DFT results

- Te2SO7 (Pmn21): r2SCAN+rVV10 Te 5s electron count per atom (filled states) 1.5, centroid of the occupied Te 5s PDOS (E_VBM = 0) -8.39 eV, Te 5p electron count per atom (filled states) 1.8, centroid of the occupied Te 5p PDOS (E_VBM = 0) -5.00 eV, S 3p electron count per atom (filled states) 1.2, centroid of the occupied S 3p PDOS (E_VBM = 0) -6.12 eV
- SnCoYLa₂ (P4/mmm): r2SCAN Co 3d electron count per atom (filled states) 7.9, Co 3d-band center vs. E_F (occupied states) -2.25 eV, Sn 5s electron count per atom (filled states) 1.4, Sn 5s-band center vs. E_F (occupied states) -6.84 eV, Sn 5p electron count per atom (filled states) 3.2, Sn 5p-band center vs. E_F (occupied states) -1.53 eV
- Ti₂ScAg₂S₆ (P3̄1m): r2SCAN Ag 4d electron count per atom (filled states) 9.8, Ag 4d-band center vs. E_F (occupied states) -4.27 eV, Sc 3d electron count per atom (filled states) 1.7, Ti 3d electron count per atom (filled states) 2.6, Ti 3d-band center vs. E_F (occupied states) -3.58 eV, S 3p electron count per atom (filled states) 4.8
- Ca₆As₂N (P2₁/c): r2SCAN+rVV10 As 4s electron count per atom (filled states) 1.8, As 4s-band center vs. E_F (occupied states) -10.95 eV, As 4p electron count per atom (filled states) 4.9, As 4p-band center vs. E_F (occupied states) -2.91 eV, N 2p electron count per atom (filled states) 4.9, N 2p-band center vs. E_F (occupied states) -2.81 eV
- C₁₉H₁₂F₄I₂O₂S (P1̄): r2SCAN+rVV10 C 2p electron count per atom (filled states) 2.7, centroid of the occupied C 2p PDOS (E_VBM = 0) -5.08 eV, H 1s electron count per atom (filled states) 0.7, centroid of the occupied H 1s PDOS (E_VBM = 0) -5.58 eV, O 2p electron count per atom (filled states) 4.5, centroid of the occupied O 2p PDOS (E_VBM = 0) -3.73 eV
- CsCu2ICl2 (P21/m): r2SCAN+rVV10 Cl 3p electron count per atom (filled states) 5.7, centroid of the occupied Cl 3p PDOS (E_VBM = 0) -3.56 eV
- GaIn₅Rh₆ (Cmmm): r2SCAN Rh 4d electron count per atom (filled states) 8.5, Rh 4d-band center vs. E_F (occupied states) -2.71 eV, In 5s electron count per atom (filled states) 0.9, In 5s-band center vs. E_F (occupied states) -7.23 eV, In 5p electron count per atom (filled states) 2.0, In 5p-band center vs. E_F (occupied states) -4.43 eV
- Ga₂Ni₂CaB (P4/mmm): r2SCAN B 2p electron count per atom (filled states) 2.6, B 2p-band center vs. E_F (occupied states) -3.87 eV